According to r²SCAN+rVV10, AgTeS2O8 (C2/m) has an occupation n_4d per Ag atom of 9.9, an occupied Ag 4d band centre relative to the VBM of -0.96 eV, an occupation n_5s per Te atom of 1.9, an occupied Te 5s band centre relative to the VBM of -10.12 eV, an occupation n_5p per Te atom of 2.2 and an occupied Te 5p band centre relative to the VBM of -4.16 eV.

At the r²SCAN level, intermetallic Cs4Cd2PbSn (Amm2) shows an occupation n_5p per Cs atom of 6.0, an occupied Cs 5p band centre relative to the VBM of -10.27 eV, an occupation n_4d per Cd atom of 10, an occupied Cd 4d band centre relative to the VBM of -8.85 eV, an occupation n_6s per Pb atom of 1.8 and an occupied Pb 6s band centre relative to the VBM of -7.88 eV.

According to HSE, Hg2Zn5S5Se2 (R3m) (-0.8% biaxial strain in the (0001) plane) has an a-axis length of 3.952 Å, a cell length c of 69.14 Å, a calculated density of 5.575 g/cm3, an avg. NN distance r_NN of 2.387 Å, a minimum first-shell distance around S of 2.335 Å and a d_max from S to its first coordination shell of 2.528 Å.

At the r²SCAN level, intermetallic TaCoZn (Cmcm) shows a rigidity modulus of 82.9 GPa, a tensile modulus of 220 GPa, a Poisson's ratio σ of 0.33, a calculated density of 12.3 g/cm3, an inverse volume compressibility of 209 GPa and an A_U of 0.77.